DFT results

| Crystal | Space group | Theory | Result |
|---|---|---|---|
| Ba8Nb7O24 | P3m1 | r²SCAN | barium 5p occupation number per atom 5.9; DOS-weighted average of E − E_F over occupied Ba 5p states -13.54 eV; niobium 4d occupation number per atom 2.7; DOS-weighted average of E − E_F over occupied Nb 4d states -5.99 eV; oxygen 2p occupation number per atom 5.0; DOS-weighted average of E − E_F over occupied O 2p states -5.04 eV |
| La3YSn2 intermetallic | Ibam | r²SCAN | lanthanum 5d occupation number per atom 2.1; DOS-weighted average of E − E_F over occupied La 5d states -1.52 eV; lanthanum 4f occupation number per atom 0.1; DOS-weighted average of E − E_F over occupied La 4f states -1.12 eV; yttrium 4d occupation number per atom 2.0; DOS-weighted average of E − E_F over occupied Y 4d states -1.53 eV |
| C7H15BrN2O | P21 | r²SCAN+rVV10 | carbon 2p occupation number per atom 2.9; C 2p-band center vs. VBM (occupied states) -5.06 eV; hydrogen 1s occupation number per atom 0.6; H 1s-band center vs. VBM (occupied states) -5.20 eV; oxygen 2p occupation number per atom 4.8; O 2p-band center vs. VBM (occupied states) -3.50 eV |
| Sr2ZnSn3 intermetallic | Cm | r²SCAN | zinc 3d occupation number per atom 10; DOS-weighted average of E − E_F over occupied Zn 3d states -7.86 eV; tin 5s occupation number per atom 1.6; DOS-weighted average of E − E_F over occupied Sn 5s states -7.76 eV; tin 5p occupation number per atom 3.5; DOS-weighted average of E − E_F over occupied Sn 5p states -2.61 eV |
| Sc9C2Bi3 | P-3m1 | r²SCAN | scandium 3d occupation number per atom 1.9; DOS-weighted average of E − E_F over occupied Sc 3d states -2.04 eV; carbon 2p occupation number per atom 3.5; DOS-weighted average of E − E_F over occupied C 2p states -3.10 eV; bismuth 6s occupation number per atom 1.6; DOS-weighted average of E − E_F over occupied Bi 6s states -12.06 eV |
| Sr4Au7Sn9 intermetallic | P-4m2 | r²SCAN | gold 5d occupation number per atom 9.7; DOS-weighted average of E − E_F over occupied Au 5d states -5.02 eV; tin 5s occupation number per atom 1.6; DOS-weighted average of E − E_F over occupied Sn 5s states -7.47 eV; tin 5p occupation number per atom 3.1; DOS-weighted average of E − E_F over occupied Sn 5p states -3.17 eV |
| CuAu4Zn3 intermetallic | I4/mmm | r²SCAN | copper 3d occupation number per atom 9.8; DOS-weighted average of E − E_F over occupied Cu 3d states -2.61 eV; gold 5d occupation number per atom 9.8; DOS-weighted average of E − E_F over occupied Au 5d states -5.06 eV; zinc 3d occupation number per atom 10; DOS-weighted average of E − E_F over occupied Zn 3d states -7.88 eV |
| Zr6PtSn2 | P-62m | r²SCAN | tin 5p occupation number per atom 3.0; DOS-weighted average of E − E_F over occupied Sn 5p states -2.59 eV |
| Ca2Pd4Al3 intermetallic | Cmce | r²SCAN | palladium 4d occupation number per atom 9.4; DOS-weighted average of E − E_F over occupied Pd 4d states -3.55 eV; aluminum 3p occupation number per atom 2.3; DOS-weighted average of E − E_F over occupied Al 3p states -2.99 eV |
| Zn3As2O6 | Pbam | r²SCAN | oxygen 2p occupation number per atom 5.2; O 2p-band center vs. VBM (occupied states) -3.36 eV |
| Rb2RuCl2F4 | C2/m | r²SCAN+rVV10 | rubidium 4p occupation number per atom 6.0; Rb 4p-band center vs. VBM (occupied states) -9.66 eV; ruthenium 4d occupation number per atom 5.8; Ru 4d-band center vs. VBM (occupied states) -3.82 eV; chlorine 3p occupation number per atom 5.5; Cl 3p-band center vs. VBM (occupied states) -2.74 eV |
| CaAuZnGa2 intermetallic | Imm2 | r²SCAN | gallium 4p occupation number per atom 2.8; DOS-weighted average of E − E_F over occupied Ga 4p states -3.08 eV |
| vanadium molybdenum silicide V5Mo5Si6 | Amm2 | r²SCAN | vanadium 3d occupation number per atom 4.0; DOS-weighted average of E − E_F over occupied V 3d states -2.19 eV; molybdenum 4d occupation number per atom 5.4; DOS-weighted average of E − E_F over occupied Mo 4d states -2.60 eV; silicon 3p occupation number per atom 2.9; DOS-weighted average of E − E_F over occupied Si 3p states -4.06 eV |
| CaY4Ag5 intermetallic | P4/mmm | r²SCAN | yttrium 4d occupation number per atom 2.2; DOS-weighted average of E − E_F over occupied Y 4d states -1.88 eV; silver 4d occupation number per atom 9.8; DOS-weighted average of E − E_F over occupied Ag 4d states -5.18 eV |
| C9H19ClN2O2S2Si | Pc | r²SCAN+rVV10 | nitrogen 2p occupation number per atom 2.9; N 2p-band center vs. VBM (occupied states) -5.15 eV; hydrogen 1s occupation number per atom 0.6; H 1s-band center vs. VBM (occupied states) -5.32 eV; silicon 3p occupation number per atom 1.5; Si 3p-band center vs. VBM (occupied states) -5.27 eV |
| Ti2Ni2Cu intermetallic | P4/mbm | r²SCAN | titanium 3d occupation number per atom 3.0; DOS-weighted average of E − E_F over occupied Ti 3d states -2.27 eV; nickel 3d occupation number per atom 8.8; DOS-weighted average of E − E_F over occupied Ni 3d states -2.63 eV; copper 3d occupation number per atom 9.7; DOS-weighted average of E − E_F over occupied Cu 3d states -3.07 eV |